BOF (Pbca); r2SCAN meta-GGA; density 2.65 g/cm³; energy above competing phases -12 meV/atom; cohesive energy 6.06 eV/atom
SrGe$_2$S$_5$ (Fd$\bar{3}$m, #227); r2SCAN+rVV10; electrons per atom (filled shells, Ge 4s) 1.2; band centre from the valence band top (filled shells, Ge 4s) -10.05 eV; electrons per atom (filled shells, Ge 4p) 2.2; electrons per atom (filled shells, S 3p) 4.7; band centre from the valence band top (filled shells, S 3p) -2.02 eV
Y$_8$PTe$_3$Se$_3$ (R$\bar{3}$m, #166); r2SCAN+rVV10; mean Bader charge (Y) 1.56 e; mean Bader charge (P) -2.24 e; mean Bader charge (Te) -1.59 e; mean Bader charge (Se) -1.82 e
Hf$_2$Ir$_2$Co$_2$InSn (P$\bar{4}$m2, #115); GGA-PBEsol; density of states within about 0.2 eV of the Fermi level 0.437 states/eV per atom; spin polarisation near the Fermi level 23.55 %; largest spin moment on one atom 1.220 μB
HfTaIr$_2$ (Pm, #6); GGA-PBEsol; calculated band gap 0.00 eV
ordered In$_{0.2}$Ga$_{0.8}$P (I$\bar{4}$m2, #119); HSEsol; calculated smallest direct gap 2.104 eV
ordered Mg$_{0.75}$Hg$_{0.25}$O (Cmmm, #65), O monovacancy, site 4h at 0.22 0 0.5; HSE06 hybrid DFT (remark: further charges may be stable); transition level above valence band (+2/0) 1.13 eV; transition level below conduction band (+2/0) 1.02 eV
NaAgHgGeSSe$_3$ (P1, #1), -1% biaxial strain in the (010) plane; GGA-PBEsol (remark: without LO-TO splitting); highest zone-center phonon frequency 360 cm-1
NaTlGa2Te4 (I422); r2SCAN shifted to the HSE06 gap + SOC; calculated onset above band gap 0.14 eV; onset of direct absorption at 10 per μm 2.08 eV; direct absorption at 589 nm 11 per μm; efficiency of an ideal solar cell 0.5 μm thick by direct absorption 27.6 %
Ba2SrO3 (Fddd), at 300 K; r2SCAN meta-GGA; frequency below which heat is carried in 100 nm grains (50%) 54 cm-1; frequency below which heat is carried in 100 nm grains (90%) 298 cm-1
Ca$_2$BN (C2/m, #12); r2SCAN+rVV10; shear modulus 26.7 GPa; Young's modulus 66.9 GPa; Poisson ratio 0.25; density 2.23 g/cm³; hydrostatic bulk modulus 40.4 GPa; universal anisotropy index 1.9
FeGa$_3$(111) surface (P4$_2$/mnm, #136), no spin; r2SCAN meta-GGA; surface energy 1.39 J/m2